triclinic BiP3O4F4 [P1, #1] / rVV10 / unit-cell volume (12 atoms) 188.5 Å³ / volume per atom 15.71 Å³